First-principles data

TaRhPt4 [C2/m] was studied in DFT (r2SCAN), where its K_0 equals 280 GPa. ScNbSi [Pnma] was studied in DFT (r2SCAN), where its K_0 equals 124 GPa. HfMnRh4Zn2 [P4/mmm] was studied in DFT (r2SCAN), where its K_0 equals 192 GPa. Mg2Au2Zn [Immm] was studied in DFT (r2SCAN), where its K_0 equals 86 GPa.